DFT results

With HSE06, we obtain for manganese silver sulfide (MnAg$_{3}$S$_{4}$) in I$\bar{4}$2m, #121 a unit cell volume of 357.6 Å³ and a number of atoms in the cell of 16.
Calculations on BaNiIn intermetallic in P2$_{1}$/m, #11 with r²SCAN+rVV10 yield a unit cell volume of 169.2 Å³ and a number of atoms in the cell of 6.
With r²SCAN, we obtain for inverse Heusler Mn$_{2}$NiSi in F$\bar{4}$3m, #216 (remark: not the ground state; doubtful) a unit cell volume of 192.7 Å³, a number of formula units Z of 4 and a volume per atom of 12.05 Å³.
Calculations on calcium titanate in R$\bar{3}$, #148 with MACE-MPA-0+D3(BJ) (machine-learned potential) yield a unit cell volume (hexagonal axes, Z = 6) of 364.1 Å³ and a volume per atom of 12.13 Å³.
With r²SCAN, we obtain for Li$_{4}$Ba$_{2}$CaSi$_{2}$N$_{6}$ in C2/m, #12 a unit cell volume of 387.9 Å³ and a number of formula units Z of 2.
With HSE06, we obtain for MnNi$_{2}$In$_{3}$ intermetallic in P4/mmm, #123 a unit cell volume (6 atoms) of 99.97 Å³.
Calculations on niobium chromium boride (Nb$_{2}$Cr$_{3}$B$_{4}$) in P2$_{1}$/c, #14 with r²SCAN yield a unit cell volume (Z = 2) of 178.9 Å³.
Calculations on mercury cadmium fluoride (Hg$_{2}$CdF$_{6}$) in Cmce, #64 with r²SCAN yield a unit cell volume (Z = 4) of 490.0 Å³ and a volume per atom of 13.61 Å³.
Calculations on manganese nickel antimonide (MnNiSb$_{2}$) in P$\bar{3}$m1, #164 with r²SCAN yield a unit cell volume (Z = 1) of 77.12 Å³ and a volume per atom of 19.28 Å³.
Calculations on Nb5Si3 in P63/mcm with PBEsol yield a unit cell volume (Z = 2) of 254.9 Å³.
With PBEsol, we obtain for barium antimonide (Ba$_{5}$Sb$_{4}$) in Cmce, #64 a unit cell volume of 1420 Å³ and a number of formula units Z of 4.
Calculations on Mo2ZrCN2 in P3m1 with OFR2 yield a unit cell volume of 64.89 Å³, a number of formula units Z of 1 and a volume per atom of 10.81 Å³.
Calculations on tin selenide (Sn$_{5}$Se$_{7}$) in C2/m, #12 with HSE06 yield a unit cell volume of 664.3 Å³ and a number of atoms in the cell of 24.
Calculations on IrEuKH6 in F-43m with r²SCAN yield a unit cell volume of 452.9 Å³ and a number of formula units Z of 4.
Calculations on TiMoRu$_{2}$ intermetallic in P4/mmm, #123 with r²SCAN yield a unit cell volume of 58.21 Å³ and a number of atoms in the cell of 4.
Calculations on Sc2PbC in P63/mmc with r²SCAN yield a unit cell volume (8 atoms) of 150.2 Å³ and a volume per atom of 18.78 Å³.
Calculations on copper manganese iron sulfide (CuMn$_{4}$FeS$_{8}$) in F$\bar{4}$3m, #216 with PBEsol yield a unit cell volume (Z = 4) of 851.5 Å³.
Calculations on TiTaFeRu intermetallic in P4mm, #99 with r²SCAN yield a unit cell volume of 57.92 Å³ and a number of atoms in the cell of 4.
With r²SCAN, we obtain for MgZnO2 in R3m a unit cell volume (hexagonal axes) of 141.9 Å³, a number of formula units Z of 3 and a volume per atom of 11.83 Å³.
Calculations on C$_{12}$H$_{24}$N$_{2}$Te$_{2}$ in P$\bar{1}$, #2 with rVV10 yield a unit cell volume of 393.4 Å³ and a number of formula units Z of 1.
With r²SCAN, we obtain for Ca$_{8}$Ge$_{11}$OsO$_{32}$ in C2/m, #12 a unit cell volume of 1225 Å³ and a number of formula units Z of 2.
With r²SCAN+SOC, we obtain for Ba$_{4}$Mg$_{3}$Cd intermetallic in Im$\bar{3}$m, #229 a unit cell volume of 653.8 Å³ and a number of formula units Z of 2.
Calculations on cobalt zirconium tantalum nitride (Co$_{2}$Zr$_{2}$TaN$_{5}$) in P2$_{1}$/m, #11 with r²SCAN yield a unit cell volume of 437.2 Å³ and a number of atoms in the cell of 40.
With r²SCAN+D3(BJ)-ATM, we obtain for VWS3Se in P3m1 a unit cell volume (6 atoms) of 111.0 Å³.